Task: estimate the r2SCAN meta-GGA result for Y6NiPd [Pmc21].
Answer: energy above the convex hull 0.0 meV/atom, cohesive energy per atom 4.53 eV/atom, Fermi-level density of states 0.82 per eV per atom, bare linear specific-heat coefficient γb 15.52 mJ/(mol K²) and calculated density 5.28 g cm⁻³

Task: estimate the r2SCAN meta-GGA result for SrRh2InGe [P4/nmm].
Answer: energy above the convex hull 0.0 meV/atom, cohesive energy per atom 4.51 eV/atom, Fermi-level density of states 0.40 per eV per atom, bare linear specific-heat coefficient γb 4.65 mJ/(mol K²) and calculated density 7.94 g cm⁻³